First-principles data

CaAs2O6 (#162) was studied in r²SCAN+rVV10, where its density equals 4.64 g/cm³, its energy above competing phases equals -84 meV/atom and its cohesive energy equals 4.83 eV/atom.

Rb2CaZn2Si2H10 (P-1) was studied in r2SCAN, where its density equals 2.32 g/cm³, its energy above competing phases equals 36 meV/atom and its cohesive energy equals 2.54 eV/atom.

LiMn2F9 (P321) was studied in r2SCAN, where its density equals 3.42 g/cm³, its energy above competing phases equals -15 meV/atom and its cohesive energy equals 4.06 eV/atom.

V6O13 (#12) was studied in HSE06, where its density equals 3.95 g/cm³ and its energy above competing phases equals 30 meV/atom. When it is measured, the density is 3.91 g/cm³.

amorphous 67.1SiO2–15.5Al2O3–8.7B2O3–8.7TiO2 (mol%) was studied in r²SCAN+rVV10 (remark: a learned potential made the glass), where its density equals 2.364 g/cm³, its Young's modulus equals 69.382 GPa, its mean coordination of the cations equals 3.967, its mean bond length equals 1.649 Å and its formation energy equals -2.955 eV/atom.

Within r2SCAN, Li2Ta2TeSe3 (#156) is found to have a density of 8.02 g/cm³, an energy above competing phases of 41 meV/atom and a cohesive energy of 4.62 eV/atom.

Within r2SCAN, LaAsO (#141) is found to have a density of 6.27 g/cm³, an energy above competing phases of 5 meV/atom, a cohesive energy of 5.74 eV/atom and a states at Fermi level of 0.15 per eV per atom.

Within r2SCAN, rhombohedral BaCeO3 is found to have a density of 6.30 g/cm³, an energy above competing phases of -36 meV/atom and a cohesive energy of 6.33 eV/atom. Experiment gives BaCeO3 (tetragonal perovskite) a density of 6.363 g/cm³ (theoretical density).

Zr4CoAl (#124) was studied in r2SCAN (remark: elastically unstable), where its density equals 6.31 g/cm³.

Within r2SCAN, Sc7Si2Te2 (#44) is found to have a density of 4.26 g/cm³.

Cs2RbSbF6 (#146) was studied in r2SCAN, where its density equals 4.394 g/cm³, its mean distance to the nearest neighbour equals 2.376 Å, its lattice constant a equals 6.964 Å, its mean distance from Rb to its 6 nearest neighbours equals 2.787 Å and its mean distance from Cs to its 6 nearest neighbours equals 3.039 Å.

CrTaMo2O10 (P4/n) was studied in r²SCAN+U, where its density equals 5.28 g/cm³ and its energy above competing phases equals 82 meV/atom.

InSc3N4 (#160) was studied in r2SCAN, where its density equals 4.282 g/cm³, its mean distance to the nearest neighbour equals 2.113 Å, its lattice constant a equals 3.482 Å, its lattice constant c equals 33.88 Å and its mean distance from the Sc site to its 4 nearest neighbours equals 2.116 Å.

Within r2SCAN, TaPtCu (#62) is found to have a density of 16.37 g/cm³, a cohesive energy of 6.17 eV/atom and a states at Fermi level of 0.652 per eV per atom.

Within r²SCANh, PrLuO3 perovskite is found to have a density of 8.40 g/cm³ and an energy above competing phases of -1 meV/atom.

Within r²SCAN+rVV10, Ga2PSe (P63mc) is found to have a density of 4.64 g/cm³, an energy above competing phases of 27 meV/atom and a cohesive energy of 3.65 eV/atom.

Within r2SCAN, NiAuB (Pmmm) is found to have a density of 13.16 g/cm³, an energy above competing phases of 81 meV/atom, a cohesive energy of 4.84 eV/atom and a states at Fermi level of 0.50 per eV per atom.

Ho3ScO6 (R-3) was studied in r²SCAN+rVV10, where its density equals 7.69 g/cm³ and its energy above competing phases equals -7 meV/atom.

Al2SnSi3O11 (P1) was studied in r²SCAN+D3(BJ), where its density equals 3.203 g/cm³, its mean distance to the nearest neighbour equals 1.663 Å, its lattice constant a equals 5.234 Å, its lattice constant b equals 5.262 Å, its lattice constant c equals 9.402 Å and its mean distance from Si to its 4 nearest neighbours equals 1.626 Å.

Cu3SiO3 (#26) was studied in r2SCAN, where its density equals 4.75 g/cm³, its energy above competing phases equals 90 meV/atom, its cohesive energy equals 4.98 eV/atom and its states at Fermi level equals 0.00 per eV per atom.

Ca2CdNi2 (#71) was studied in r2SCAN, where its density equals 5.018 g/cm³, its mean distance to the nearest neighbour equals 2.667 Å, its lattice constant a equals 4.237 Å, its lattice constant b equals 5.583 Å, its lattice constant c equals 8.672 Å and its mean distance from the Cd site to its 4 nearest neighbours equals 2.668 Å.

CsFeMo2O8 (#164) was studied in r²SCAN+U, where its density equals 3.71 g/cm³.

BaSrTi2O6 (#107) was studied in r2SCAN, where its density equals 5.55 g/cm³.

Sr2ScF7 (#14) was studied in r²SCAN+rVV10, where its density equals 4.38 g/cm³, its energy above competing phases equals -43 meV/atom and its cohesive energy equals 5.76 eV/atom.

Within r2SCAN, Mg2Zn6S5Se3 (P3m1) is found to have a density of 4.044 g/cm³, a mean distance to the nearest neighbour of 2.375 Å, a lattice constant a of 3.923 Å, a lattice constant c of 25.82 Å and a mean distance from the Mg site to its 4 nearest neighbours of 2.485 Å.

Within r2SCAN, TlPbBi (#44) is found to have a density of 10.62 g/cm³, an energy above competing phases of 62 meV/atom, a cohesive energy of 2.38 eV/atom and a states at Fermi level of 0.43 per eV per atom.

HgAsP (#33) was studied in r²SCAN+rVV10, where its density equals 6.88 g/cm³, its energy above competing phases equals 41 meV/atom and its cohesive energy equals 2.41 eV/atom.

Within r2SCAN, Hf2TiS3 (#190) is found to have a density of 8.421 g/cm³, a mean distance to the nearest neighbour of 2.565 Å, a lattice constant a of 5.825 Å, a lattice constant c of 6.725 Å, a mean distance from Ti to its 6 nearest neighbours of 2.561 Å and a mean distance from Hf to its 6 nearest neighbours of 2.572 Å.

Cu2BeGeS4 (I-42m) was studied in r²SCAN+rVV10, where its density equals 4.12 g/cm³, its energy above competing phases equals 24 meV/atom and its cohesive energy equals 4.17 eV/atom.

Na3AlF6 (Immm) was studied in r2SCAN, where its density equals 2.84 g/cm³, its energy above competing phases equals 68 meV/atom and its cohesive energy equals 4.54 eV/atom. Experiment gives Na3AlF6 (cryolite, P21/c) a density of 2.97 g/cm³ (298 K).

amorphous 65La2O3–35Al2O3 (mol%) was studied in r²SCAN+rVV10 (remark: a learned potential made the glass), where its density equals 5.39 g/cm³.

Within r2SCAN, Ti2Fe3Co8Si3 (P4/mmm) is found to have a density of 7.40 g/cm³, an energy above competing phases of 45 meV/atom, a cohesive energy of 5.16 eV/atom and a states at Fermi level of 0.15 per eV per atom.